| Compound | Symmetry | Method | Remark | Result | measured |
|---|---|---|---|---|---|
| Ca2GaTcO6 | P21/c | hybrid DFT (HSE06) | - | theoretical direct band gap 1.39 eV | - |
| Li5CrO4 | P2/m | hybrid DFT (HSE06) | - | theoretical direct band gap 4.88 eV | - |
| RbSrAs | P4/nmm | hybrid DFT (HSE06) | - | theoretical direct band gap 1.68 eV; theoretical band-gap energy (incl. SOC) 1.53 eV | - |
| NaSmSe2 | R-3m | hybrid DFT (HSE06) | 4f levels left out | theoretical direct band gap 3.44 eV | - |
| Er2Be2GeO7 | P-421m | hybrid DFT (HSE06) | 4f levels left out | theoretical direct band gap 6.31 eV | - |
| Ta3SCl7 | Cm | hybrid DFT (HSE06) | - | theoretical direct band gap 1.73 eV; theoretical band-gap energy (incl. SOC) 1.72 eV; theoretical direct band gap with SOC 1.74 eV | - |
| K5H4Br | R-3m | hybrid DFT (HSE06) | - | theoretical direct band gap 4.67 eV; theoretical band-gap energy (incl. SOC) 4.63 eV | - |
| Zn4ReN5 | I-4 | hybrid DFT (HSE06) | - | theoretical direct band gap 2.53 eV; theoretical band-gap energy (incl. SOC) 2.52 eV; theoretical density 6.98 g/cm3; energy relative to the most stable decomposition products 9 meV per atom | - |
| Hg3O2(SO4) | P31 | hybrid DFT (HSE06) | - | theoretical direct band gap 2.38 eV; theoretical band-gap energy (incl. SOC) 2.07 eV; theoretical direct band gap with SOC 2.34 eV | - |
| AgFeOSe | P4/nmm | DFT (r2SCAN) | - | theoretical direct band gap 0.66 eV | - |
| Mn4(PO4)3 | Cc | r²SCAN+U | - | theoretical direct band gap 0.74 eV | - |
| C12H17IO3 | P21 | hybrid DFT (HSE06) | - | theoretical direct band gap 4.62 eV; theoretical band-gap energy (incl. SOC) 4.51 eV; theoretical direct band gap with SOC 4.54 eV | - |
| Tl3CePm2S6 | C2/m | hybrid DFT (HSE06) | 4f levels left out | theoretical direct band gap 2.71 eV | - |
| ordered Hg0.5Cd0.5O | R-3m | hybrid DFT (HSE06) | - | theoretical direct band gap 1.93 eV; theoretical band-gap energy (incl. SOC) 1.96 eV; theoretical direct band gap with SOC 1.96 eV | - |
| CdGaSbTe | R3m | DFT (r2SCAN) | - | theoretical direct band gap 0.25 eV | - |
| SrAlB3O6F2 | P21/c | DFT (r2SCAN) | - | theoretical direct band gap 6.61 eV | - |
| C8H18Cl3FeN2O6 | C2 | r²SCAN+U+rVV10 | - | theoretical direct band gap 2.67 eV | - |
| CuTi2(PO4)3 | R-3c | DFT (r2SCAN) | - | theoretical direct band gap 0.67 eV | - |
| HfSi2N4 | R-3m | HSE06+D3 | - | theoretical direct band gap 3.41 eV; theoretical density 6.57 g/cm3 | - |
| CaAl2Se4 | R-3m | hybrid DFT (HSE06) | - | theoretical direct band gap 1.64 eV; theoretical band-gap energy (incl. SOC) 1.50 eV | - |
| CuMgO2 | I41/amd | hybrid DFT (HSE06) | - | theoretical direct band gap 3.05 eV | - |
| RbCrTe2 | R3m | hybrid DFT (HSE06) | - | theoretical direct band gap 1.50 eV; theoretical band-gap energy (incl. SOC) 0.50 eV | - |
| TiO(SO4) | Pnma | hybrid DFT (HSE06) | - | theoretical direct band gap 4.96 eV | - |
| BeCl2 | Cmce | HSE06+D3 | - | theoretical direct band gap 7.31 eV; theoretical density 2.59 g/cm3; energy relative to the most stable decomposition products 257 meV per atom | BeCl2 (α' (metastable, orthorhombic body-centred, SiS2 type), Ibam): density 1.899 g/cm³ |